First-principles data

crystal, space group, case, method, average isomer shift relative to InSb [mm/s]
BiSb₃O₉, P2₁/m, 121Sb Mössbauer spectrum, r²SCAN, 8.27
Ag11Sb3, Amm2, 121Sb Mössbauer spectrum, r²SCAN, -1.30
Hf₄Ti₂C₃Sb₃, C2/c, 121Sb Mössbauer spectrum, r²SCAN, 0.33